compound	space group	case	theory	result
LiBiCu2F8	I422	-	r²SCAN shifted to the HSE06 gap	refractive index at 589 nm (across c) 1.61; refractive index at 589 nm (along c) 1.65
barium holmium scandium oxide (Ba24HoSc23O60)	Pm, No. 6	-	DFT-r2SCAN	volume 16 Å³ per atom
manganese gallium fluoride (MnGa2F6)	C2/c, No. 15	neutral vacant gallium site (Va_Ga)	DFT-r2SCAN	change of the net moment by a vacancy 1 μB
kesterite copper zinc germanium sulfide	-	germanium-site rhodium (Rh_Ge), on 1 of 4 sublattice sites	PBEsol+DMFT	largest lasting moment of a d shell in the paramagnet 0.281 μB; largest instantaneous moment of a d shell 1.284 μB